Calculated properties

compound  symmetry  functional  remark  result
Bi$_4$Te$_3$S$_3$  R$\bar{3}$m, rhombohedral  r2SCAN+rVV10  -  volume of the unit cell (hexagonal axes) 1820 Å³; number of formula units Z 6
La$_3$As$_2$Bi  P$\bar{3}$m1, trigonal  PBEsol  -  unit cell volume 183.4 Å³; number of formula units Z 1; volume per atom 30.57 Å³
W$_3$MoS$_7$Se  P3m1, trigonal  LDA  -  cell volume V 209.5 Å³; number of atoms in the cell 12; volume per atom 17.46 Å³
CaRhZn$_3$  P4/nmm, tetragonal  r2SCAN  -  cell volume 190.2 Å³; number of formula units Z 2
BaMg$_2$Fe$_2$Cu$_2$P$_4$  I4mm, tetragonal  r2SCAN  -  cell volume V 370.5 Å³; number of atoms in the cell 22
Ti$_8$O$_{13}$  R$\bar{3}$, rhombohedral  r2SCANh  -  conventional cell volume (hexagonal axes, Z = 3) 716.3 Å³
RuNbN  P4/nmm, tetragonal  r2SCAN  -  unit cell volume (6 atoms) 76.21 Å³
CsMn$_2$F$_6$  Fd$\bar{3}$m, cubic  PBE+U  -  volume of the conventional unit cell (Z = 8) 1249 Å³
lithium gallium selenide (LiGaSe$_2$)  P$\bar{4}$m2, tetragonal  PBEsol  -  unit cell volume (Z = 1) 90.74 Å³; volume per atom 22.69 Å³
kesterite BeCu$_2$SnS$_4$  -  r2SCAN-L  -  conventional cell volume (Z = 2) 295.1 Å³; volume per atom 18.45 Å³
Ca2ZnAl  P4/mmm  r2SCAN  -  unit cell volume (Z = 1) 100.8 Å³
MgNiFe4O8  R3m  SevenNet-0 (machine-learned potential)  not the ground state  unit-cell volume (hexagonal axes) 464.8 Å³; number of atoms in the cell 42
B2 NiGa  Pm$\bar{3}$m, cubic  PBEsol  -  cell volume 23.70 Å³; number of formula units Z 1; volume per atom 11.85 Å³
NaCdAsO$_4$  I$\bar{4}$, tetragonal  r2SCAN  -  conventional cell volume (Z = 2) 229.8 Å³
TaNb$_2$O$_5$  Cm, monoclinic  r2SCAN  -  cell volume V 1142 Å³; number of atoms in the cell 96
NiCu3  C2/m  PET-OMat-S (machine-learned potential)  -  unit-cell volume (Z = 2) 91.67 Å³